Computed values

Within DFT (r2SCAN), Ba2Ga3Si (Fmmm) is found to have a formation energy relative to the convex hull of 0.0 meV atom⁻¹, an E_coh per atom of 3.46 eV per atom, a N(E_F) of 0.40 per eV per atom, a band-structure Sommerfeld coefficient γ_band of 5.70 mJ/(mol K²) and a density ρ of 5.09 g/cm3.
Ga2N (C222_1) was studied in PET-MAD, harmonic, at constant volume, on a structure that the potential relaxed and DFT didn't, where its lattice specific heat C_v at 298 K (harmonic phonons, ML potential) equals 59.1 J/(mol K).
Within DFT (r2SCAN), Y6As2P3Te (C2/m) is found to have a formation energy relative to the convex hull of 13 meV atom⁻¹, an E_coh per atom of 5.41 eV per atom, a N(E_F) of 0.17 per eV per atom, a band-structure Sommerfeld coefficient γ_band of 4.8 mJ/(mol K²), a density ρ of 5.11 g/cm3 and a ΔE_f with SOC of -1.832 eV per atom.
NbMnGaC (P-3m1) was studied in DFT (r2SCAN), where its formation energy relative to the convex hull equals 85 meV atom⁻¹, its E_coh per atom equals 5.38 eV per atom, its N(E_F) equals 0.40 per eV per atom, its band-structure Sommerfeld coefficient γ_band equals 3.80 mJ/(mol K²) and its density ρ equals 7.33 g/cm3.
La8Co3Ru (Cm) was studied in DFT (r2SCAN), where its formation energy relative to the convex hull equals 145 meV atom⁻¹, its E_coh per atom equals 4.32 eV per atom, its N(E_F) equals 0.78 per eV per atom, its band-structure Sommerfeld coefficient γ_band equals 22.1 mJ/(mol K²) and its density ρ equals 5.84 g/cm3.
Within PBEsol+DMFT, CV2 (P-3m1) is found to have a γ_el of 3.069 mJ/(mol K²). Measurements on VC0.5 (alloy, orthorhombic, Pbcn) find a Sommerfeld coefficient of 2.27 mJ/(mol K²).
Within PBEsol+DMFT, Ta4Nb3 (R-3m) is found to have a γ_el of 24.759 mJ/(mol K²).
Within DFT (r2SCAN), Fe6Pd5Au (Immm) is found to have a formation energy relative to the convex hull of 29 meV atom⁻¹, an E_coh per atom of 4.42 eV per atom, a N(E_F) of 0.58 per eV per atom, a band-structure Sommerfeld coefficient γ_band of 16.4 mJ/(mol K²), a density ρ of 10.6 g/cm3 and a ΔE_f with SOC of -0.094 eV per atom.